tetragonal Ac2CuO4 (I4/mmm, No. 139) by r²SCAN shifted to the HSE06 gap => zero-frequency electronic refractive index 2.30, high-frequency dielectric constant 5.30, index of refraction n for 589 nm light 2.69, Δn(λ → ∞) 0.447, birefringence value (Δn) at λ = 589 nm 0.703, direct optical absorption onset E_onset at 1 μm⁻¹ 2.15 eV
orthorhombic Re2O3(PO4)2 (Pnma, No. 62) by r²SCAN shifted to the HSE06 gap => zero-frequency electronic refractive index 2.37, high-frequency dielectric constant 5.61, index of refraction n for 589 nm light 3.54, Δn(λ → ∞) 0.704, birefringence value (Δn) at λ = 589 nm 2.269, direct optical absorption onset E_onset at 1 μm⁻¹ 2.04 eV
triclinic K2Mo(BO3)2 (P-1, No. 2) by r²SCAN+U shifted to the HSE06 gap => zero-frequency electronic refractive index 1.87, high-frequency dielectric constant 3.51, index of refraction n for 589 nm light 1.90, Δn(λ → ∞) 0.218, birefringence value (Δn) at λ = 589 nm 0.256, direct optical absorption onset E_onset at 1 μm⁻¹ 1.92 eV
monoclinic K2V3Br8 (C2/m, No. 12) by r²SCAN+U+rVV10 shifted to the HSE06 gap => zero-frequency electronic refractive index 1.79, high-frequency dielectric constant 3.20, index of refraction n for 589 nm light 1.82, Δn(λ → ∞) 0.021, birefringence value (Δn) at λ = 589 nm 0.025, V_d 34